Calculated properties

orthorhombic germanium(II) oxide (Pmn2₁) / HSE06+SOC / Seebeck coefficient at zero doping and 900 K with 1/τ(E) ∝ DOS(E) 202 uV/K
CuAlCr4Te8 (F-43m), at 300 K / r2SCAN+rVV10 / phonon frequency below which 50% of the heat is carried 37 1/cm / phonon frequency below which 90% of the heat is carried 77 1/cm
monoclinic Sc₃Zr₂NbN₆ (C2/m) / r²SCAN / resistivity × MFP, worst axis 14.8 ×10⁻¹⁶ Ω m²
orthorhombic Ba₁₂Zn₁₁PdZr₂S₂₈ (Fmm2) / HSEsol / calculated bandgap 1.60 eV
rhombohedral Ir₇Pt₉BeSi₇ (R3m) / r²SCAN / net spin moment 0.00 Bohr magnetons per atom
hexagonal NbV₂B₆ (P6/mmm) / PBEsol+DMFT / largest lasting magnetic moment of any d shell in the paramagnetic regime 0.233 μB / largest equal-time local magnetic moment of any d shell 1.796 μB / QP mass enhancement 1.215
Na2AgMnCl5 (Cmc21) / r2SCAN+U / nearest-neighbour Mn–Cl distance 2.42 Å / nearest-neighbour Ag–Cl distance 2.50 Å / nearest-neighbour Na–Cl distance 2.73 Å
trigonal Ag₂SnSTe₂ (P3m1) / PET-OMAD-S (machine-learned potential) / softest optical mode frequency at q = 0 (negative if unstable) 38.36 1/cm